First-principles data

formula, space group, theory, result
NaBa₃Sc₂InAs₂O₅, "I-4m2, tetragonal", DFT-r2SCAN, shear modulus 49 GPa; Young's modulus 120 GPa
SrB₂S₄, "P2₁/c, monoclinic", DFT-r2SCAN, electronic permittivity 4.84; ionic permittivity 4.80; refractive index 2.20; birefringence 0.137; reflectance below the gap 0.141; electronic polarisability 17.8 Å³ per formula unit